First-principles data

* SrLuCuSe3 (Cmcm): r2SCAN+rVV10 volume of the unit cell (Z = 4) 559.7 Å³
* C12H16N2O2S (P-1): r2SCAN+rVV10 unit cell volume (Z = 2) 588.1 Å³